Calculated properties

## MnRh₂Lu in Fm-3m
PBEsol results
volume of the conventional unit cell: 251.5 Å³
number of atoms in the cell: 16

## NbRh₂Cu in P4/mmm
PET-OMat-S (machine-learned potential) results
volume of the conventional unit cell: 57.69 Å³
number of formula units Z: 1

## Cd5S3Se2 in R3m
Stillinger-Weber (force field) results
volume of the conventional unit cell (hexagonal axes): 778.4 Å³
number of formula units Z: 3

## SnSb₂O₆ in C2/c
MACE-MPA-0 (machine-learned potential) results
volume of the conventional unit cell: 489.6 Å³
number of formula units Z: 4

## Mg5Ag6Pb in Immm
r²SCAN+SOC results
volume of the conventional unit cell (Z = 2): 452.2 Å³

## Tb₅GeSi₂ in Cmcm
r2SCAN results
volume of the conventional unit cell: 801.6 Å³
number of atoms in the cell: 32

## MnFe in Pm-3m
MEAM (force field) results
volume of the conventional unit cell: 24.03 Å³
number of formula units Z: 1
volume per atom: 12.01 Å³

## C5H5ClCuN2O3 in C2/c
r²SCAN+rVV10 results
volume of the conventional unit cell (Z = 8): 1417 Å³

## Ta₂W₂Mo in I4mm
r²SCAN+SOC results
volume of the conventional unit cell: 165.4 Å³
number of atoms in the cell: 10

## TiTa₂Sn in Cmcm
r2SCAN results
volume of the conventional unit cell: 307.5 Å³
number of atoms in the cell: 16
volume per atom: 19.22 Å³

## Al₅P₄Sb in R3m
r2SCAN results
volume of the conventional unit cell (hexagonal axes): 663.0 Å³
number of formula units Z: 3

## Cd₄S₂TeSe in I-4m2
MACE-MPA-0 (machine-learned potential) results
volume of the conventional unit cell: 377.0 Å³
number of formula units Z: 2